Calculated properties

According to r2SCAN, intermetallic WMn2Ni9 (space group P4/mmm, tetragonal) has a W-site V_zz of 2.13 ×10²¹ V/m², a W quadrupolar asymmetry parameter η_Q of 0.00, a Mn-site V_zz of 0.14 ×10²¹ V/m², a Mn quadrupolar asymmetry parameter η_Q of 0.00, a magnitude of the Mn quadrupole coupling constant of 1.10 MHz and a highest ν_NQR(Mn) of 0.330 MHz.